DFT results

At the r2SCANh level, Rb3PdO2 (space group P41212) shows a band gap by r2SCANh of 1.22 eV and an excess of the least direct gap over the band gap by r2SCANh of 0.10 eV.